{"formula": "LiSrLa5Mo2Tc3O18", "sg": "P1", "xc": "hybrid DFT (HSE06)", "unit-cell volume (Z = 1) [Å³]": 379.2}
{"formula": "Sr2FeSnO6", "sg": "P21/c", "xc": "r²SCAN+U", "unit-cell volume (20 atoms) [Å³]": 248.4, "volume per atom [Å³]": 12.42}
{"formula": "ordered Cd0.5Zn0.5O", "sg": "P3m1", "xc": "DFT-PBE", "unit-cell volume [Å³]": 58.54, "number of atoms in the cell": 4}
{"formula": "magnesium copper gold arsenide Mg2CuAuAs2", "sg": "Pm", "xc": "DFT (r2SCAN)", "unit-cell volume (Z = 4) [Å³]": 444.5, "volume per atom [Å³]": 18.52}
{"formula": "magnesium palladium fluoride MgPdF6", "sg": "R-3", "xc": "DFT (r2SCAN)", "unit-cell volume (hexagonal axes, Z = 3) [Å³]": 287.8, "volume per atom [Å³]": 11.99}
{"formula": "Li4V2(HPO4)3(PO4)", "sg": "P1", "xc": "r²SCAN+U", "unit-cell volume [Å³]": 293.8, "number of formula units Z": 1}
{"formula": "Ta2SiC", "sg": "Immm", "xc": "PET-MAD-S 1.6 (machine-learned potential)", "unit-cell volume (Z = 2) [Å³]": 117.6, "volume per atom [Å³]": 14.70}
{"formula": "strontium aluminum rhodium oxide Sr2AlRhO6", "sg": "Fm-3m", "xc": "DFT (r2SCAN)", "unit-cell volume (Z = 4) [Å³]": 454.4}
{"formula": "wurtz-stannite AgCd2GaS4", "xc": "DFT (r2SCAN)", "unit-cell volume [Å³]": 375.5, "number of atoms in the cell": 16}
{"formula": "NaLaNiCuAs2", "sg": "P-6m2", "xc": "DFT-PBEsol", "unit-cell volume (Z = 2) [Å³]": 237.7, "volume per atom [Å³]": 19.81}
{"formula": "Bi2CSe", "sg": "Cm", "xc": "SevenNet-l3i5 (machine-learned potential)", "remark": "doubtful: this method may have relaxed the cell to another structure than the given one", "unit-cell volume [Å³]": 177.7, "number of atoms in the cell": 8}
{"formula": "scandium zinc gallium oxide ScZnGaO4", "sg": "R3m", "xc": "DFT-PBEsol", "unit-cell volume (hexagonal axes) [Å³]": 244.1, "number of formula units Z": 3}
{"formula": "nickel selenide NiSe2", "sg": "R-3m", "xc": "DFT (LDA)", "unit-cell volume (hexagonal axes, 9 atoms) [Å³]": 168.9}
{"formula": "orthorhombic LaInO3", "sg": "Pnma", "xc": "PET-OMAD-S (machine-learned potential)", "unit-cell volume (20 atoms) [Å³]": 284.2}
{"formula": "europium telluride EuTe", "sg": "P63/mmc", "xc": "r²SCAN+rVV10", "unit-cell volume (Z = 2) [Å³]": 172.0}
{"formula": "intermetallic TiNbRuAl5", "sg": "P4/mmm", "xc": "PET-OMat-S (machine-learned potential)", "unit-cell volume [Å³]": 124.5, "number of formula units Z": 1}
{"formula": "luzonite-type InGa3As4", "xc": "DFT (r2SCAN)", "unit-cell volume [Å³]": 193.0, "number of formula units Z": 1}
{"formula": "VPd11", "sg": "Cmmm", "xc": "DFT (r2SCAN)", "unit-cell volume [Å³]": 352.4, "number of atoms in the cell": 24, "volume per atom [Å³]": 14.68}
{"formula": "γ-TiCu", "sg": "P4/nmm", "xc": "r²SCAN+rVV10", "unit-cell volume (4 atoms) [Å³]": 55.86}
{"formula": "BiOF", "sg": "R-3m", "xc": "hybrid DFT (HSE06)", "unit-cell volume (hexagonal axes) [Å³]": 281.2, "number of formula units Z": 6}
{"formula": "AlBN2", "sg": "P3m1", "xc": "rev-vdW-DF2", "unit-cell volume [Å³]": 94.09, "number of formula units Z": 3}
{"formula": "AlSi2TaO8", "sg": "I-4m2", "xc": "SevenNet-0 (machine-learned potential)", "unit-cell volume (24 atoms) [Å³]": 239.0}
{"formula": "Al3GaC2O2", "sg": "Fmm2", "xc": "DFT-PBEsol", "unit-cell volume [Å³]": 365.8, "number of formula units Z": 4, "volume per atom [Å³]": 11.43}
{"formula": "β-CsCrCl3", "xc": "DFT-PBEsol", "remark": "not the ground state", "unit-cell volume (20 atoms) [Å³]": 540.4}